* Zr4C3N [Pm-3m]: DFT-r2SCAN superconducting gap 0.062 meV, London penetration depth 49 nm, coherence length 1900 nm, Sommerfeld coefficient with phonon enhancement 4.8 mJ/(K² mol of formula units), states of both spins at Fermi level 0.18 per eV per atom, plasma energy 4.7 eV
* LaRu2B2 [Fddd]: DFT-r2SCAN superconducting gap 0.047 meV, London penetration depth 85 nm, coherence length 1100 nm, Sommerfeld coefficient with phonon enhancement 6.2 mJ/(K² mol of formula units), states of both spins at Fermi level 0.38 per eV per atom, plasma energy 2.8 eV
* Y3Ir2In3 [P-62m]: DFT-r2SCAN superconducting gap 0.28 meV, gap spread 79 %, London penetration depth 65 nm, coherence length 220 nm, Sommerfeld coefficient with phonon enhancement 18 mJ/(K² mol of formula units), states of both spins at Fermi level 0.58 per eV per atom
* Sr3Ir4Sn4 [I-43m]: DFT-r2SCAN superconducting gap 0.38 meV, gap spread 23 %, London penetration depth 120 nm, coherence length 73 nm, Sommerfeld coefficient with phonon enhancement 38 mJ/(K² mol of formula units), states of both spins at Fermi level 0.90 per eV per atom